Calculated properties

We ran r2SCAN on a neutral N vacancy in TmHfN2 (I41/amd) (remark: 4f moments left out) and found that its change in total cell magnetization due to one vacancy is 0.00 μ_B. When a neutral vacant N site (Va_N) in Ga₃NO₃ (R3̄m, rhombohedral) is calculated with r2SCAN (remark: unsure), the change in total cell magnetization due to one vacancy is 0.00 μ_B. When a neutral vacant Hf site (Va_Hf) in Ba₂Cu₂HfS₅ (C2/m, monoclinic) is calculated with r2SCAN, the change in total cell magnetization due to one vacancy is 2.39 μ_B. We ran HSE06 on a neutral O vacancy in CsAsTeO6 (P312) and found that its change in total cell magnetization due to one vacancy is 0.00 μ_B.